First-principles data

| formula | space group | method | remark | result |
|---|---|---|---|---|
| tetragonal FeTiSnO6 (iron titanium tin oxide) | P42nm, No. 102 | r²SCAN+U+rVV10 | - | highest magnetic moment on any atom 3.51 μB; net magnetization 0.48 T; E(lowest non-FM order) − E(FM) 20 meV per magnetic atom |
| NdMnSbO | P4/nmm | r²SCAN | 4f moments left out | highest magnetic moment on any atom 4.04 μB; net magnetization 0.00 T; E(lowest non-FM order) − E(FM) -347 meV per magnetic atom |
| triclinic Ag8Mn7ThF48 (silver manganese thorium fluoride) | P-1, No. 2 | HSE | the magnetic order is undecided | highest magnetic moment on any atom 2.50 μB; net magnetization 0.16 T; E(lowest non-FM order) − E(FM) -2 meV per magnetic atom |
| triclinic Fe2Zn3Ba4Si3O16 | P1, No. 1 | r²SCAN | - | highest magnetic moment on any atom 3.49 μB; net magnetization 0.00 T; E(lowest non-FM order) − E(FM) -376 meV per magnetic atom |
| orthorhombic CoSn2O5 (cobalt tin oxide) | Cmcm, No. 63 | r²SCAN+U | - | highest magnetic moment on any atom 2.56 μB; net magnetization 0.00 T; E(lowest non-FM order) − E(FM) -11.2 meV per magnetic atom |
| monoclinic BaZr2IrTe6 (barium zirconium iridium telluride) | C2/m, No. 12 | r²SCAN | - | highest magnetic moment on any atom 0.30 μB; net magnetization 0.00 T; E(lowest non-FM order) − E(FM) -6 meV per magnetic atom |
| cubic intermetallic CrRh3 | Pm-3m, No. 221 | r²SCAN | - | highest magnetic moment on any atom 2.85 μB; net magnetization 0.00 T; magnitude of the spin polarisation of the Fermi-level density of states 0.00 %; E(lowest non-FM order) − E(FM) -41 meV per magnetic atom |
| tetragonal intermetallic V2Pd3 | I4/mmm, No. 139 | r²SCAN | - | highest magnetic moment on any atom 1.73 μB; net magnetization 0.00 T; magnitude of the spin polarisation of the Fermi-level density of states 0.00 %; E(lowest non-FM order) − E(FM) -98 meV per magnetic atom |
| monoclinic CoMgGe2O6 | C2/c, No. 15 | r²SCAN+U | - | highest magnetic moment on any atom 2.61 μB; net magnetization 0.00 T; E(lowest non-FM order) − E(FM) -2 meV per magnetic atom |
| Co3IrO6 | Ia-3 | r²SCAN | the magnetic order is undecided | highest magnetic moment on any atom 2.06 μB; net magnetization 0.00 T; magnitude of the spin polarisation of the Fermi-level density of states 0.00 %; E(lowest non-FM order) − E(FM) -4.7 meV per magnetic atom |
| Ag24P36H | C2/m | r²SCAN | the magnetic order is undecided | highest magnetic moment on any atom 0.07 μB; net magnetization 0.01 T |
| triclinic AgBi16Zr15O56 (silver bismuth zirconium oxide) | P1, No. 1 | r²SCAN | the magnetic order is undecided | highest magnetic moment on any atom 0.23 μB; net magnetization 0.01 T |
| orthorhombic CaCuPt2O6 (calcium copper platinum oxide) | Cmmm, No. 65 | r²SCAN | - | highest magnetic moment on any atom 0.57 μB; net magnetization 0.00 T; E(lowest non-FM order) − E(FM) -8 meV per magnetic atom |
| orthorhombic GdSc3O6 (gadolinium scandium oxide) | Pnma, No. 62 | r²SCAN | the magnetic order is undecided | highest magnetic moment on any atom 6.86 μB; net magnetization 0.00 T; E(lowest non-FM order) − E(FM) 0.0 meV per magnetic atom |
| TiVO4 | P-421m | r²SCAN+U | - | highest magnetic moment on any atom 0.82 μB; net magnetization 0.00 T; E(lowest non-FM order) − E(FM) -1 meV per magnetic atom |
| monoclinic Sc2NbO5 (scandium niobium oxide) | C2/m, No. 12 | r²SCAN | - | highest magnetic moment on any atom 0.43 μB; net magnetization 0.11 T |